Computed values

Formula & Symmetry & Theory & Result \\
\hline
CuAu-ordered Ga$_{0.5}$Al$_{0.5}$N & P$\bar{4}$m2 & PBEsol & unit-cell volume (4 atoms) 43.66 Å³; volume per atom 10.91 Å³ \\
calcium orthovanadate & Cmce & r2SCAN0 & unit-cell volume (52 atoms) 715.0 Å³ \\